DFT results

| Formula | Symmetry | System | Method | Result |
|---|---|---|---|---|
| film of PbS (110) (Fm-3m) on InVO4 (001) (Cmcm) | - | - | r²SCAN+rVV10 with HSE06 band edges | valence offset (film less substrate) 3.39 eV |
| monoclinic penkvilksite (Na2TiSi4O11·2H2O) | - | - | r2SCAN meta-GGA | quadrupole coupling size (Ti) 21.3 MHz; highest NQR line (Ti) 4.08 MHz |
| carbon tetrafluoride | Fdd2, no. 43 | - | v2-sregTM | computed band gap 9.32 eV |
| In9La11Pt4 | Cmmm, no. 65 | - | r2SCAN meta-GGA | states at Fermi level with spin-orbit coupling 0.61 per eV per atom |
| BeF4KNa | P21/m, no. 11 | - | r2SCAN meta-GGA | electrons per atom (filled shells, K 3p) 6.0; band centre from the valence band top (filled shells, K 3p) -9.25 eV; electrons per atom (filled shells, F 2p) 5.7; band centre from the valence band top (filled shells, F 2p) -1.23 eV |
| Ga2Ni4Sr | I4/mcm, no. 140 | - | r2SCAN meta-GGA | interband ε2 (3 eV) 9.0; interband ε2 (5 eV) 5.9 |
| trifluoroiodomethane | Cmc21, no. 36 | -1.5% biaxial strain in the (010) plane | rev-vdW-DF2 | volume 19.9 Å³/atom |
| Ba2SrFe2O6 | I4/mmm | - | r²SCAN+U | isochoric specific heat at 298 K 0.407 J/(g K) |
| Br6CsK2Ti | P1, no. 1 | - | r²SCAN+U+rVV10 | Curie temperature 0.28 K; mean field temperature 0.41 K; Curie Weiss temperature 0.41 K; magnon bandwidth 0.42 meV |
| nickel digermanide | C2/m, no. 12 | - | r2SCAN meta-GGA | states at the Fermi level per eV per atom of its element (Ni 3d) 0.37; states at the Fermi level per eV per atom of its element (Ge 4s) 0.078; states at the Fermi level per eV per atom of its element (Ge 4p) 0.18 |
| Hf3NZn | C2/m, no. 12 | - | r2SCAN meta-GGA | states at Fermi level with spin-orbit coupling 0.29 per eV per atom; cohesive energy with spin-orbit coupling 5.77 eV/atom |
| MgGeN2 | I-42d | - | r2SCAN meta-GGA | highest phonon frequency 818 cm-1; highest longitudinal phonon frequency at gamma 818 cm-1; mean phonon frequency 445 cm-1; Debye temperature of the mean phonon frequency 854 K; widest phonon gap 43 cm-1; zero point energy 82.8 meV/atom |